{"compound": "rutile tin dioxide", "space_group": "P42/mnm", "system": "H–H defect pair (H_i–H_i)", "method": "HSE06", "binding energy (positive if they attract) (Fermi level at the valence band's top) [eV]": -0.31, "binding energy (positive if they attract) (Fermi level at mid-gap) [eV]": -0.31, "binding energy (positive if they attract) (Fermi level at the conduction band's bottom) [eV]": -0.31, "binding energy (positive if they attract) (between neutral defects) [eV]": -0.31}
{"compound": "Ca2Mg6Ge3", "space_group": "P-62m", "method": "r2SCAN", "states at the Fermi level per eV per atom of its element (Ca 3d)": 0.37, "states at the Fermi level per eV per atom of its element (Ge 4s)": 0.016, "states at the Fermi level per eV per atom of its element (Ge 4p)": 0.31}